Simulation summary

Crystal  Space group  Theory  Result
SrRu4P3  P4/mmm  r²SCAN  avg. Bader vol. (Sr) 18.3 Å³; avg. Bader vol. (Ru) 16.1 Å³; avg. Bader vol. (P) 16.8 Å³
Pd4Pt7Sb  C2/m, No. 12  r²SCAN  avg. Bader vol. (Pd) 14.1 Å³; avg. Bader vol. (Pt) 16.4 Å³; avg. Bader vol. (Sb) 15.0 Å³